Simulation summary

r²SCAN run on NiCa2O3Br (P4/nmm, #129) finished: Curie temperature T_C = 212 K, mean-field transition temperature T_MF = 323 K, Θ_CW = 323 K, spin-wave bandwidth = 249 meV
r²SCAN run on Pt4Pd4Ir (I4/mmm, #139) finished: Curie temperature T_C = 366 K, mean-field transition temperature T_MF = 464 K, Θ_CW = 418 K, spin-wave bandwidth = 815 meV
r2SCAN+U run on EuCo2P2 (I4/mmm) finished: Curie temperature T_C = 159 K, mean-field transition temperature T_MF = 203 K, spin-wave bandwidth = 274 meV
r²SCAN run on VNiSe4 (P2/m, #10) finished: Curie temperature T_C = 317 K, mean-field transition temperature T_MF = 454 K, Θ_CW = 454 K, spin-wave bandwidth = 260 meV
r²SCAN run on Fe2CoTlCl8 (P-1, #2) finished: Curie temperature T_C = 109 K, mean-field transition temperature T_MF = 188 K, Θ_CW = -129 K, spin-wave bandwidth = 46 meV
r2SCAN+U run on lutetium manganite (Pnma, #62) finished: Curie temperature T_C = 89 K, mean-field transition temperature T_MF = 140 K, Θ_CW = 140 K, spin-wave bandwidth = 38 meV, spin-wave stiffness constant D = 32 meV Å², exchange stiffness constant A_ex = 0.94 pJ/m
r²SCAN run on RhAg3Br2F6 (C2/m, #12) finished: Curie temperature T_C = 37 K, mean-field transition temperature T_MF = 51 K, Θ_CW = 51 K, spin-wave bandwidth = 27 meV
r²SCAN run on Pt2Pd (I4/mmm, #139) finished: Curie temperature T_C = 37 K, mean-field transition temperature T_MF = 43 K, Θ_CW = 43 K, spin-wave bandwidth = 76 meV
r²SCAN run on IrAcF7 (P2_1, #4) finished: Curie temperature T_C = 4.5 K, mean-field transition temperature T_MF = 6.4 K, Θ_CW = 6.4 K, spin-wave bandwidth = 6.5 meV, spin-wave stiffness constant D = 15 meV Å², exchange stiffness constant A_ex = 0.04 pJ/m
r²SCAN run on Bi2RuTi4 (I4/mcm, #140) finished: Curie temperature T_C = 119 K, spin-wave bandwidth = 294 meV